Formula, Symmetry, Method, Bulk modulus B_0 [GPa]
YAgS2, C2/m, PET-OMAD-S (machine-learned potential), 54
SrPdCuAl5, Imm2, r2SCAN meta-GGA, 84
Fe3Ga2Te3, P-3m1, r2SCAN meta-GGA, 27
Hg2SnSiP4, I-4, PET-OMAD-S+D3(BJ) (machine-learned potential), 80